Q: What does TM give for CuCdOS (space group P4/nmm) (biaxially strained by +0.75% in the (100) plane)?
A: The density of states within about 0.2 eV of the Fermi level is 0.251 states/eV per atom.

Q: What does r2SCAN give for Sc2PtSe (space group Cmcm)?
A: The states at the Fermi level is 0.70 per eV per atom.

Task: estimate the HSE12s result for Ga$_3$Ag$_3$Ca(010) surface (space group P2$_1$/m) (d$_{slab}$ = 8.7 Å) (remark: doubtful: it includes the strain energy of another functional's geometry).
Answer: surface energy 0.71 J/m2

Task: estimate the r2SCAN result for ZrTiCN (space group R3m).
Answer: states at the Fermi level per eV per atom of its element (Zr 4d) 0.33, states at the Fermi level per eV per atom of its element (Ti 3d) 0.61, states at the Fermi level per eV per atom of its element (C 2p) 0.11 and states at the Fermi level per eV per atom of its element (N 2p) 0.12

Q: What does r2SCAN with HSE06 band edges give for Si-site N (N$_{\mathrm{Si}}$) in orthorhombic distrontium silicide?
A: The emission width at 300 K (hole capture at charge 0) is 0.28 eV.

Q: What does r2SCAN give for AgAsO3 (space group C2/c)?
A: The energy of formation is -0.95 eV/atom.

Q: What does r2SCAN+rVV10 give for Fd-3m TiW(110) [bcc (110)] on F-43m ZnS(110) (remark: this method failed a lab check: work of separation)?
A: The work of separation is 2.52 J/m².

Task: estimate the HSE06 result for Y4SeS3 (space group Pm-3m).
Answer: computed band gap 0.00 eV